Simulation summary

C11b TaNi<sub>2</sub> by r²SCAN => Ni quadrupolar coupling magnitude 9.02 MHz, highest Ni NQR frequency 4.51 MHz
pyrite-type GeN<sub>2</sub>, Ge vacancy (VGe), in equilibrium with the phases into which the crystal would decompose by r2SCAN with HSE06 band edges => ΔH<sub>f</sub> (E<sub>F</sub> = E<sub>VBM</sub> + E<sub>g</sub>/2) 3.47 eV
Ba<sub>2</sub>SrRuO<sub>6</sub> (Fm-3m) by r²SCAN => magnetic transition temperature from mean-field theory (MFT) 152 K, Weiss temperature 152 K, magnon bandwidth 69 meV
Ge0.625Sn0.375Se (Pnma), random alloy by r2SCAN+rVV10 => mixing enthalpy 5.9 meV per atom, interaction parameter of mixing Ω<sub>mix</sub> 0.050 eV per shared site, density 5.59 g/cc, relative volume deviation from Vegard's law 0.5 %